Computed values

formula, space group, case, functional, remark, result, experiment
FeInO (iron indium oxide), "P4/mmm, no. 123", -, r2SCAN+rVV10, -, Fe 3d contribution to N(E_F) in states per eV per Fe atom 0.40; In 5s contribution to N(E_F) in states per eV per In atom 0.064; In 5p contribution to N(E_F) in states per eV per In atom 0.55; O 2p contribution to N(E_F) in states per eV per O atom 0.10, -
Cs2TlYbF6, Fm-3m, -, r2SCAN shifted to the HSE06 gap, -, "E_onset (direct absorption, α = 10/μm) 5.34 eV; direct-transition absorption coefficient α(589 nm) 0.00 per μm; photovoltaic efficiency limit of a 0.5 μm film from direct optical transitions 0.0 %", -
Ca2Ni3IrP4 (calcium nickel iridium phosphide), "P-4m2, no. 115", -, DFT (r2SCAN), -, density ρ 6.47 g/cm^3, -
Mg2Ga2S5 (magnesium gallium sulfide), -, isolated sheet, MS0, -, theoretical smallest direct gap 2.099 eV, -
C2H3MnN9O, P21/c, -, r2SCAN+rVV10, -, mean Bader atomic volume of manganese 10.9 Å3; mean Bader atomic volume of carbon 5.0 Å3; mean Bader atomic volume of oxygen 18.0 Å3; mean Bader atomic volume of nitrogen 12.3 Å3; mean Bader atomic volume of hydrogen 1.9 Å3, -
RbKNpBr6 (rubidium potassium neptunium bromide), "P-31c, no. 163", -, r2SCAN+U, -, average partial charge on rubidium by Bader partitioning 0.88 e; average partial charge on potassium by Bader partitioning 0.86 e; average partial charge on neptunium by Bader partitioning 2.19 e; average partial charge on bromine by Bader partitioning -0.66 e, -
AlVO4, Cmcm, -, G0W0+BSE, -, electron–hole binding energy of the lowest direct excitonic state 1.222 eV; lowest bright exciton energy 4.276 eV; RI at 589 nm (incl. excitons) 2.059, -
C-type lutetium oxide, -, -, hybrid DFT (HSE06), -, electronic contribution to the dielectric constant 3.61; optical refractive index 1.90; birefringence Δn 0.000; sub-gap reflectivity R 0.096; clamped-ion polarisability 7.72 Å³ per formula unit, "electronic permittivity 4, refractive index 1.9349 (at 589 nm)"
intermetallic TaNb8, "I4/mmm, no. 139", -, DFT (r2SCAN), -, resistivity–mean free path product along the worst axis 5.22 ×10⁻¹⁶ Ω m², -
Ag2CoSn3Se8, R-3m, -, DFT (r2SCAN), -, total magnetic moment per atom 0.07 μB per atom, -
CH3Br, "Cmc21, no. 36", -, PBEsol+D3(BJ), -, lowest zone-center optical phonon frequency (negative if imaginary) 59.31 1/cm, -
C14H4F6N4, P-1, -, DFT (LDA), doubtful: it includes the strain energy of another functional's geometry, heat of formation -0.51 eV per atom, -
intermetallic Cu2Ag2Zn3, "C2/m, no. 12", -, DFT (r2SCAN), -, C46 -2.6 GPa, -
Hf2Co3As (hafnium cobalt arsenide), "P63/mmc, no. 194", -, DFT (r2SCAN), -, total magnetic moment per atom 0.00 μB per atom, -
La6Ir2PtAu3, C2/m, -, DFT (r2SCAN), -, T_vis of a 10 nm film 49 %; bandwidth of hyperbolic dispersion 0.00 eV; average interband ε₂ between 800 and 2500 nm 27, -
amorphous Ta28.57O71.43, -, interstitial Fe atom (Fe_i), hybrid DFT (HSE06), this method failed its lab check; a learned potential made the glass, standard deviation of the (+3/+2) trap level above E_V among sites 0.12 eV; standard deviation of the (+2/+1) trap level above E_V among sites 0.14 eV; standard deviation of the (+1/0) trap level above E_V among sites 0.21 eV, -